Calculations on HfPtSi in F-43m with r2SCAN meta-GGA yield a lowest zone-center optical phonon frequency (negative if imaginary) of 183.5 cm-1, an isotropically averaged linear thermal expansion coefficient (TEC) at 300 K of 6.133 ppm/°C, a Grüneisen γ(300 K) of 1.581, a heat capacity at 300 K under constant pressure of 69.81 J/(mol K) and a standard entropy at 298.15 K of 93.87 J/(mol K).